DFT results

formula, space group, system, functional, remark, result
Y2NiSi2, -, "(001) film, about 9 Å thick (on the ordered crystal's own axes)", DFT-PBEsol, -, DOS within ~0.2 eV of E_F 0.541 states/eV per atom
HgMn4S2Te3, R3m, -, r2SCAN+rVV10, not the ground state, largest atomic spin magnetic moment 4.590 μB
C8H6Te2, P21/c, pressure: 0.5 GPa, HSE06+D3, -, maximum first-shell bond length around hydrogen 1.087 Å; volume change -5.220 %
Ca2In2N4Sr, C2/c, -, DFT-r2SCAN, -, ρ 5.09 g/cc; E_hull (compound itself excluded from the hull) 146 meV per atom; atomisation energy per atom 3.90 eV atom⁻¹